Computed values

compound & symmetry & system & theory & calculated band gap in LDA [eV] \\
\hline
Rb2Mn3Te4 & Ibam & compare: mixture & DFT-LDA & 0.64 \\